DFT results

We ran DFT-r2SCAN on Rb2LiPO4 (space group Cmc21) and found that its highest linear electro-optical (Pockels) coefficient is 1.45 pm/V, its (n³r)_max is 5.54 pm/V and its max. EO figure of merit n³r/ε_r (ε_r parallel to the field) is 0.89 pm/V. We ran DFT-r2SCAN on AgCd2GaS4 (space group Pmn21) and found that its highest linear electro-optical (Pockels) coefficient is 3.17 pm/V, its (n³r)_max is 44.2 pm/V and its max. EO figure of merit n³r/ε_r (ε_r parallel to the field) is 4.79 pm/V.